First-principles data

Crystal & Space group & Theory & Isochoric heat capacity (50 K) [J/(mol K)] & Isochoric heat capacity (100 K) [J/(mol K)] & Isochoric heat capacity (200 K) [J/(mol K)] & Isochoric heat capacity (298 K) [J/(mol K)] & Isochoric heat capacity (600 K) [J/(mol K)] & Isochoric heat capacity (1000 K) [J/(mol K)] \\
\hline
CaAsP & C2, #5 & r2SCAN & 18.0 & 42.9 & 62.7 & 68.7 & 73.2 & 74.1 \\
Ta2FeB2 & P4/mbm, #127 & r2SCAN & 14.0 & 44.0 & 78.5 & 96.5 & 116.0 & 121.5 \\
Er2Y5Pd2Te2 & Imm2, #44 & r2SCAN & 138 & 224 & 261 & 268 & 273 & 274 \\
bilayer ruthenate Ca3Ru2O7 & - & r2SCAN & 28 & 96 & 196 & 241 & 282 & 293 \\